Computed values

We ran r2SCAN on monoclinic NiLaC<sub>2</sub> (space group Cc) and found that its bulk modulus K is 142 GPa. When triclinic NbSeSCl<sub>2</sub> (space group P-1) is calculated with r²SCAN+rVV10 shifted to the HSE06 gap, the static index of refraction (electronic only) is 2.47, the high-frequency dielectric constant is 6.11, the n(589 nm) is 2.65, the long-wavelength refractive-index anisotropy is 0.164, the birefringence (λ = 589 nm) is 0.250 and the energy at which direct absorption first reaches 1 per micrometre is 2.51 eV. We ran r²SCAN+rVV10 on tetragonal Ag<sub>3</sub>AsSe<sub>4</sub> (space group I-42m) and found that its reflection dip wavelength λ<sub>dip</sub> is 700 nm and its R<sub>min</sub> at the reflectivity dip is 21 %. We ran r2SCAN on Sn3SeTe2 (space group P-3m1) (+0.5% uniaxial strain along [0001]) and found that its mean transverse strain ε<sub>trans</sub> is -0.153 %.